DFT results

Calculations on Ag₆La₂Zn (P3̄m1) with r2SCAN yield a zinc electric field gradient (Vzz) of 1.03 ×10²¹ V/m², an EFG asymmetry (Zn) of 0.00, a magnitude of e²qQ/h at the Zn site of 3.03 MHz and a highest Zn NQR frequency of 0.908 MHz.
Calculations on GePt₆SiSr₂ (C2/m) with r2SCAN yield a strontium electric field gradient (Vzz) of 2.07 ×10²¹ V/m², an EFG asymmetry (Sr) of 0.48, a magnitude of e²qQ/h at the Sr site of 15.3 MHz, a highest Sr NQR frequency of 2.49 MHz, a germanium electric field gradient (Vzz) of -9.66 ×10²¹ V/m² and an EFG asymmetry (Ge) of 0.23.
Calculations on AuK₅O₂Po (P4/mmm) with r2SCAN+rVV10 yield a polonium electric field gradient (Vzz) of 11.4 ×10²¹ V/m², an EFG asymmetry (Po) of 0.00, an oxygen electric field gradient (Vzz) of 10.8 ×10²¹ V/m², an EFG asymmetry (O) of 0.00, a magnitude of e²qQ/h at the O site of 6.68 MHz and a highest O NQR frequency of 2.00 MHz.
Calculations on NaCuPuTeSe2 (P21/m) with r2SCAN+rVV10 yield a sodium electric field gradient (Vzz) of 0.62 ×10²¹ V/m², an EFG asymmetry (Na) of 0.10, a magnitude of e²qQ/h at the Na site of 1.55 MHz, a highest Na NQR frequency of 0.776 MHz, a copper electric field gradient (Vzz) of -2.26 ×10²¹ V/m² and an EFG asymmetry (Cu) of 0.41.